Simulation summary

crystal  symmetry  theory  result
monoclinic Na2CeYS4  P2/m  DFT (r2SCAN)  VBM offset between the two spin channels 2.07 eV; onset of opposite-spin states above the bottom of the conduction band 0.09 eV
orthorhombic GeSe2  Fdd2  r2SCAN+rVV10  energy separation between the two highest valence bands 0.00 eV
Tb4Al13  Im-3m  DFT (r2SCAN)  formation enthalpy -0.40 eV atom⁻¹
tetragonal Al  I4/mmm  DFT (r2SCAN)  real relative permittivity (n² − k²) at 633 nm -61; optical dielectric constant (imaginary part, 633 nm) 16